AuCuHfZn [F-43m] by WC → unit-cell volume (16 atoms) 254.3 Å³
As3HgO6Tl [R3] by HSE03 → unit-cell volume (hexagonal axes, 33 atoms) 658.5 Å³
MnO8Sr4V [Cmmm] by PBE+U → unit-cell volume (Z = 2) 387.5 Å³
CsFe2GeI8 [P1] by r2SCAN+U+rVV10 → unit-cell volume 507.6 Å³, number of atoms in the cell 12